- tetragonal Ba2O9SrZr3 (P4/mmm): rigid-ion Morse (force field) conventional cell volume 219.7 Å³, number of formula units Z 1